DFT results

[HSE06 on a learned potential's paths] CdZnSe2 (R3m), Se migration by the interstitial mechanism, path: the easiest: E_mig = 0.10 eV
[DFT (r2SCAN)] Chevrel-phase YMo6S8 (R-3): shortest Mo–S distance = 2.41 Å, shortest Y–S distance = 2.70 Å
[DFT (PBEsol)] As3La8PSe4 (R-3m, rhombohedral): mean density of states in a window of roughly ±0.4 eV centred on EF = 0.428 states/eV per atom
[DFT (r2SCAN)] alpha-silver antimony sulfide (C2/c, monoclinic), calculated at 300 K: median mean free path (MFP) of heat-conducting phonons = 21 nm, v_median of heat-carrying phonons = 1.3 km s⁻¹, median phonon scattering time for heat-carrying modes = 14 ps